DFT results

GGA-PBEsol gives tetragonal MgTi$_{2}$LaC [No. 123] a unit cell volume of 95.27 Å³ and a number of atoms in the cell of 5.

r²SCAN+rVV10 predicts that trigonal HfRb$_{2}$As$_{2}$S$_{6}$ [No. 147] has a volume of the unit cell (11 atoms) of 292.3 Å³ and a volume per atom of 26.57 Å³.